Calculated properties

Within G0W0 from r2SCAN, with spin-orbit coupling where it matters, averaged at 300 K, over all directions, RbAg2AsO4 in I-42m is found to have a G0W0 avg. electron mass m* of 0.30 m_e.
Within G0W0 from r2SCAN, with spin-orbit coupling where it matters, averaged at 300 K, over all directions, TlBa2NbO6 in R-3 is found to have a G0W0 avg. electron mass m* of 0.35 m_e.